First-principles data

We ran r2SCAN+rVV10 on AuCl3Fr4 (Cmmm) and found that its hole mass (along c) is 1.6 m_e, its hole mass (along b) is 3.9 m_e and its hole mass (along a) is 6.9 m_e.
When a random alloy of Cu2ZnSi0.75Ge0.25Te4 (I-42m) is calculated with r2SCAN+rVV10, the formation energy is -0.20 eV per atom.
When C5H4ClNO3S (P21/c) is calculated with r2SCAN+rVV10, the hole mass (at 2° from a) is 10 m_e.
When AlLiMnO4 (Imma) is calculated with r2SCAN+U, the energy above hull is 0.0 meV/atom and the density is 3.91 g/cm³.